Calculated properties

SnGe4O9 in #5 by DD-r²SCANH with spin-orbit coupling → difference between the lowest direct and fundamental band gaps (E_dir − Eg) in DD-r2SCANH 0.05 eV
Ca4AsPO in #107, neodymium dopant on a calcium site (NdCa), site 2a at 0 0 0.35 by HSE (remark: 4f levels left out) → (0/+) charge transition level above the VBM 1.97 eV, donor ionization energy (0/+) 0.06 eV
hexagonal FeNaCs2F6 by r²SCAN+U → phonon cutoff frequency 519 cm⁻¹, frequency of the uppermost LO branch as q → 0 517 cm⁻¹, average phonon wavenumber 213 cm⁻¹, Debye temperature from the mean lattice vibrational frequency 409 K, largest phonon band gap 44 cm⁻¹, vibrational energy at 0 K 39.7 meV/atom
Mo2N(101) (I4_1/amd)/ZrO2(210) (Pca2_1) stack by r²SCAN+rVV10 with HSE06 band edges (remark: this method failed a lab check: a barrier's change between two metals on one substrate) → Ec − EF at the interface 1.27 eV, EF − Ev at the interface 4.23 eV
Sn2Ag2YLa(0001) in #156, outermost layer half a plane of La, subsurface Sn by r²SCAN → E_vac − EF 2.12 eV
Pd4ZrSc2Si4 in #71 by r²SCAN → Sc 3d orbital occupancy per atom 1.9, band center ε_3d − EF of occupied Sc states -2.27 eV, Zr 4d orbital occupancy per atom 3.1, band center ε_4d − EF of occupied Zr states -2.12 eV, Pd 4d orbital occupancy per atom 9.2, band center ε_4d − EF of occupied Pd states -4.10 eV
RbGeO in #139 by GGA-PBEsol → mean atomic volume 25.7 Å³ per atom
Mo2V5 in #12 by LDA → DOS within ~0.2 eV of EF 1.196 states/eV per atom
Mg3PuZr2N6 in C2/m by r²SCAN shifted to the HSE06 gap → calculated absorption onset energy minus bandgap 0.06 eV, direct absorption onset at α = 10 μm⁻¹ 2.02 eV, direct absorption coefficient at 589 nm 15 per μm, ideal solar cell efficiency for a 0.5 μm thick absorber with direct absorption only 25.8 %
Zr2CO in P4/mmm by rev-vdW-DF2 → mean atomic volume 12.4 Å³ per atom
AgY2Si2 in #127 by r²SCAN → 11 component of the elastic stiffness tensor in Voigt notation 121 GPa, 12 component of the elastic stiffness tensor in Voigt notation 62.3 GPa, 13 component of the elastic stiffness tensor in Voigt notation 66.8 GPa, 33 component of the elastic stiffness tensor in Voigt notation 165 GPa, 44 component of the elastic stiffness tensor in Voigt notation 79.5 GPa, 66 component of the elastic stiffness tensor in Voigt notation 66.5 GPa
Li2O(001) in #136, 13.8 Å film by rev-vdW-DF2 → valence band maximum below the vacuum level 5.13 eV
Y6Au4AlGa in I4/mmm by PET-MAD-S 1.6 (machine-learned potential) → ΔHf -0.80 eV/atom
L10 PtV, -2% biaxial strain in the (001) plane by PET-OMat-S (machine-learned potential) (remark: without LO-TO splitting) → top zone-centre optical mode 231 cm⁻¹
K2S3(100) (Cmc2_1)/La2SiO5(10-1) (P2_1/c) heterojunction by r²SCAN+rVV10 with HSE06 band edges → valence band offset Ev(K2S3) − Ev(La2SiO5) 1.77 eV, conduction band offset Ec(K2S3) − Ec(La2SiO5) -2.10 eV
In2SiS3 in P-1 by LDA → hole effective mass mh* harmonically averaged over directions 0.535 m_e
NaBr(100) (Fm-3m)/Sr2PdO3(001) (Immm) heterojunction by r²SCAN+rVV10 with HSE06 band edges → valence band offset Ev(NaBr) − Ev(Sr2PdO3) -1.75 eV, conduction band offset Ec(NaBr) − Ec(Sr2PdO3) 1.55 eV
Ca2ScRh5Si2 in P4/mbm by r²SCAN → (ρλ)_max (worst transport axis) 34.9 ×10⁻¹⁶ Ω m²
VNbGaC in #194, random mixed crystal by r²SCAN → mean atomic volume 13.2 Å³ per atom
ordered MgTe0.25Se0.75 in #160, selenium self-interstitial (Se(i)) by r²SCAN+rVV10 with HSE06 band edges (remark: further charges may be stable) → full width at half maximum of the emission band at 300 K for hole capture at charge -1 0.62 eV
ordered Ga0.5Al0.5P in #115, temperature: 300, grain: 2 by r²SCAN → maximum directional lattice thermal conductivity at 300 K from the Boltzmann transport equation with r2SCAN 57.30 W/(m·K), average lattice thermal conductivity κL at 300 K without isotope scattering (Boltzmann transport equation, r2SCAN) 54.13 W/(m·K), four-phonon (4ph) share of scattering among the phonons responsible for heat transport at 300 K from the Peierls–Boltzmann equation in r2SCAN 5.7 %, phonon mean free path at 50% cumulative lattice thermal conductivity at 300 K (BTE, r2SCAN) 327.2 nm, r2SCAN-BTE κl ∥ a at 300 K 57.30 W/(m·K), phonon thermal conductivity along b at 300 K from r²SCAN Boltzmann transport calculations 57.30 W/(m·K)
Pt2PdFe in #123, +0.75% uniaxial strain along [110] by GGA-PBEsol (remark: doubtful) → avg. Fermi velocity vF 2.819 10⁵ m/s, spin polarisation near the Fermi level -43.82 %
In3PdMg4 in #123 by r²SCAN → modulus of elasticity in shear 19.9 GPa, elastic modulus (E) 53.3 GPa, Poisson's ratio ν 0.34, mass per unit volume 5.46 g/cm^3, hydrostatic bulk modulus 55.3 GPa, elastic anisotropy (universal index) 0.70
monolayer Sb2Te3 on NiSi2(111) by r²SCAN+rVV10 → unrelaxed work of adhesion 0.535 J/m2, out-of-plane spacing between the 2D layer and the electrode 2.673 Å, work function Φ of the contact 4.609 eV, vacuum level shift on adding the 2D layer -0.250 eV
Nb5MoN6 in #189 by PET-OMat-S (machine-learned potential) → lowest optical phonon frequency at Γ (imaginary shown as negative) 189.1 cm⁻¹
Co4LaB in #191, neutral vacancy on the boron sublattice (VB), B-rich by r²SCAN → formation energy of the unrelaxed defect 2.08 eV
β-RuP4 in P-1 by r²SCAN0 → ΔHf -0.67 eV/atom
CuSi2P3 in Cc, P on Si's site, site 4a at 0.48 0.08 0.5 by HSE → (0/+) charge transition level above the VBM 0.95 eV, donor ionization energy (0/+) 0.03 eV
SnIn2Te(001) in #122, outermost layer half a plane of In, subsurface SnTe by r²SCAN+rVV10 → mean in-plane tensile surface stress 1.2 N/m
melt-quenched amorphous In0.74W0.18Zn0.08Ox by r²SCAN+rVV10 (remark: a learned potential made the glass; this method failed its lab check; its conductivities tend to be low) → thermal conductivity (Allen-Feldman, 300 K) 0.712 W/(m·K), thermal diffusivity κ/(ρc) at 300 K 0.296 mm²/s
Al2Zn4Mg3 in #12 by r²SCAN → intraband plasma frequency 7.16 eV, RMS Fermi velocity 10.2 ×10⁵ m/s, interconnect figure of merit ρλ 10.3 ×10⁻¹⁶ Ω m², smallest intraband plasma frequency 6.69 eV, maximum Drude plasma frequency 7.91 eV, resistivity × MFP along the best axis 8.83 ×10⁻¹⁶ Ω m²
BaCoAuP in P4/nmm, (100) surface, 7.6 Å film by HSE (remark: doubtful: a missing or small moment may come from starting with too little spin, or none) → net magnetization 0.00 μB/atom